Computed values

Ag₂Pt (P-3m1, #164) / r2SCAN meta-GGA / absorption cross section per unit volume of a small sphere in water from 400 to 700 nm 24 μm²/μm³ / absorption cross section per unit volume of a small sphere in water from 700 to 1350 nm 3.4 μm²/μm³
Zn₂Au₆Pd (C2/m, #12) / r2SCAN meta-GGA / absorption cross section per unit volume of a small sphere in water from 400 to 700 nm 26 μm²/μm³ / absorption cross section per unit volume of a small sphere in water from 700 to 1350 nm 2.5 μm²/μm³